Formula; Symmetry; Functional; Resistivity times mean free path along worst axis [×10⁻¹⁶ Ω m²]
palladium bismuth antimonide (Pd5Bi2Sb2); C2/m; DFT (r2SCAN); 16.8